Simulation summary

[r2SCAN+rVV10] tetragonal Ba8 P5 Se1 in I-4: average volume per atom = 33 Å^3/atom
[HSE] PbSnZnSe3 in I4mm, at 4 GPa: average volume per atom = 24 Å^3/atom